Calculated properties

Task: estimate the r2SCAN result for Bi4 Pd4 Zr3 (I-42m, tetragonal) (absolute temperature 600 K).
Answer: cutoff frequency for 50% of the phonon heat transport in 100 nm grains 40 1/cm and cutoff frequency for 90% of the phonon heat transport in 100 nm grains 79 1/cm